[r²SCAN+U] LiZnNiF6 [No. 102]: electric field gradient Vzz at Li = -0.101 ×10²¹ V/m², Li quadrupolar asymmetry parameter ηQ = 0.44, Li NQCC (absolute value) = 0.097 MHz, highest-frequency Li NQR line = 0.050 MHz, electric field gradient Vzz at Zn = -3.51 ×10²¹ V/m², Zn quadrupolar asymmetry parameter ηQ = 0.47
[r2SCAN meta-GGA] Sr2TiPt7As3 [I-4m2]: atomic volume = 18.7 Å³ per atom
[r²SCAN+rVV10 with HSE06 band edges] MgO(100)/Sr3As4(010) interface: Ev(MgO) - Ev(Sr3As4) = -2.85 eV, Ec(MgO) - Ec(Sr3As4) = 2.71 eV
[r2SCAN meta-GGA] HfZr3In2C2 [No. 156]: B0 = 129 GPa
[DFT (PBEsol)] BaMg2Cu2 [I4/mmm], on the lattice of CaMg2Cu2: calculated energy gap = 0.00 eV
[HSE06 hybrid DFT] LaGd2SnO [P4/mmm] (remark: not the ground state): formation energy = -1.50 eV per atom
[r2SCAN meta-GGA] Ni4PdIn [F-43m]: L* (CIELAB colour) = 82, a* value = 0.00, b* value = 3, C* (CIELAB color) = 3
[DFT-LDA] RbMgH2F [P4/mmm]: wavenumber of the lowest-lying optical phonon at the Brillouin zone centre (negative if imaginary) = 169.1 cm-1, mean clamped-ion dielectric constant = 3.200, n_avg (long-wavelength limit, mean over directions) = 1.789, linear birefringence (e-ray index minus o-ray index) = -0.094
[r²SCAN+rVV10] La5GeSe4 [I4/m]: shear elastic modulus = 39.0 GPa, Young's modulus of elasticity = 99.0 GPa, Poisson coefficient = 0.27, calculated density = 6.27 g/cm³, hydrostatic bulk modulus = 71.8 GPa, universal anisotropy index A^U = 2.0
[r²SCAN+rVV10] ScMgBi2 [No. 160]: ħω_p = 4.26 eV, root-mean-square Fermi velocity = 6.20 ×10⁵ m/s, ρ0 × λ = 19.4 ×10⁻¹⁶ Ω m², minimum plasma frequency = 3.40 eV, largest principal plasma frequency = 5.59 eV, ρλ along the most favorable axis = 12.5 ×10⁻¹⁶ Ω m²
[r2SCAN meta-GGA] LiTbCu2P2 [No. 164] (remark: 4f levels left out): calculated energy gap = 0.00 eV
[r2SCAN meta-GGA] MgZrNiRh [F-43m]: average Bader charge of Mg = 1.57 e, average Bader charge of Zr = 1.55 e, average Bader charge of Ni = -1.16 e, average Bader charge of Rh = -1.96 e